DFT results

r2SCAN predicts that Sc4AuSnO (space group Cmcm) has an imaginary part of the interband dielectric function at 0.5 eV of 24, an imaginary part of the interband dielectric function at 0.75 eV of 39, an imaginary part of the interband dielectric function at 1 eV of 37, an imaginary part of the interband dielectric function at 1.25 eV of 26, an imaginary part of the interband dielectric function at 1.5 eV of 19 and an imaginary part of the interband dielectric function at 2 eV of 17.

r2SCAN predicts that YRh4Sn6 (space group I-42m) has an imaginary part of the interband dielectric function at 3 eV of 17 and an imaginary part of the interband dielectric function at 5 eV of 11.

r2SCAN gives Mg4PdZn3 (space group P4/mmm) an imaginary part of the interband dielectric function at 0.5 eV of 78, an imaginary part of the interband dielectric function at 0.75 eV of 109, an imaginary part of the interband dielectric function at 1 eV of 74, an imaginary part of the interband dielectric function at 1.25 eV of 40, an imaginary part of the interband dielectric function at 1.5 eV of 27 and an imaginary part of the interband dielectric function at 2 eV of 13.

r2SCAN predicts that Ca2NiSi (space group Amm2) has an imaginary part of the interband dielectric function at 0.5 eV of 17, an imaginary part of the interband dielectric function at 0.75 eV of 25, an imaginary part of the interband dielectric function at 1 eV of 16, an imaginary part of the interband dielectric function at 1.25 eV of 11, an imaginary part of the interband dielectric function at 1.5 eV of 12 and an imaginary part of the interband dielectric function at 2 eV of 11.